Calculated properties

Crystal	Symmetry	Case	Theory	Remark	Result
Ti2W3 intermetallic	C2/m	(100)-oriented surface, 6.4 Å film	PBE	doubtful: it includes the strain energy of another functional's geometry	surface energy 3.45 J/m2
CsBaGaBi2 intermetallic	Ima2	-	r2SCAN+rVV10	-	density 6.15 g/cm3; cohesive energy 2.88 eV/atom